{"compound": "CsSrBrCl2", "space_group": "P4/mmm", "method": "r2SCAN+rVV10", "unit cell volume (5 atoms) [Å³]": 187.3, "volume per atom [Å³]": 37.47}
{"compound": "Ni6 Ti1 Zn5", "space_group": "P2/m, #10", "method": "DFT-r2SCAN", "volume of the unit cell [Å³]": 141.7, "number of atoms in the cell": 12, "volume per atom [Å³]": 11.81}
{"compound": "Ag1 Ga2 Hf3", "space_group": "P4/mmm, #123", "method": "optB88-vdW", "cell volume [Å³]": 112.8, "number of atoms in the cell": 6}
{"compound": "Ba2Pt2Au", "space_group": "Cmce", "method": "DFT-r2SCAN", "cell volume V [Å³]": 524.2, "number of formula units Z": 4}
{"compound": "sulvanite-type Cu3TaSe4", "space_group": "P-43m", "method": "PET-OMat-S (machine-learned potential)", "unit cell volume [Å³]": 186.6, "number of formula units Z": 1, "volume per atom [Å³]": 23.32}
{"compound": "Al3 As1 P2", "space_group": "Imm2, #44", "method": "PET-MAD-S 1.6 (machine-learned potential)", "volume of the unit cell [Å³]": 255.5, "number of atoms in the cell": 12, "volume per atom [Å³]": 21.29}
{"compound": "ZrTaSe4", "space_group": "P2/m", "method": "r2SCAN+rVV10", "volume of the conventional unit cell (Z = 1) [Å³]": 142.3, "volume per atom [Å³]": 23.72}
{"compound": "gamma′-trinickel aluminide", "space_group": "Pm-3m, #221", "method": "DFT-PBEsol", "unit cell volume (Z = 1) [Å³]": 43.60}
{"compound": "Te1 Zr2", "space_group": "P4/nmm, #129", "method": "DFT-PBEsol", "unit-cell volume (6 atoms) [Å³]": 140.4, "volume per atom [Å³]": 23.40}
{"compound": "Co3 Ta1", "space_group": "I4/mmm, #139", "method": "EAM (force field)", "unit-cell volume [Å³]": 98.72, "number of atoms in the cell": 8, "volume per atom [Å³]": 12.34}
{"compound": "Au1 Si1 Yb1", "space_group": "Imm2, #44", "method": "r2SCAN+rVV10", "volume of the conventional unit cell (12 atoms) [Å³]": 230.6, "volume per atom [Å³]": 19.22}
{"compound": "Hg2 S2 Se1 Zn1", "space_group": "I4mm, #107", "method": "OFR2", "unit cell volume [Å³]": 243.2, "number of formula units Z": 2, "volume per atom [Å³]": 20.27}
{"compound": "Ca2 Li3", "space_group": "P-3m1, #164", "method": "MS1", "unit-cell volume (Z = 1) [Å³]": 156.2}
{"compound": "ordered In0.5Al0.5Se0.5Te0.5", "space_group": "Pm, #6", "method": "r2SCAN+D4", "volume of the conventional unit cell (8 atoms) [Å³]": 243.7}
{"compound": "Ac1 Mn1 O6 Tl2", "space_group": "P1, #1", "method": "DFT-r2SCAN", "cell volume V (10 atoms) [Å³]": 149.6}
{"compound": "BaIrIn", "space_group": "P4/nmm", "method": "DFT-PBE", "volume of the unit cell (Z = 2) [Å³]": 179.8}